Computed values

Task: estimate the MACE-MPA-0 (machine-learned potential) result for Hf2CoPtGe2 [P3m1].
Answer: G_VRH 65.49 GPa, Hill-averaged Young's modulus 171.1 GPa, elastic modulus C11 256.8 GPa, elastic modulus C12 143.6 GPa, elastic modulus C13 94.71 GPa and elastic modulus C33 184.6 GPa

Q: What does r2SCAN give for Zn₄Au₃PdSr₂ [P4̄m2, tetragonal]?
A: The minimum Au–Zn interatomic distance is 2.56 Å, the minimum Pd–Zn interatomic distance is 2.57 Å and the minimum Sr–Pd interatomic distance is 3.36 Å.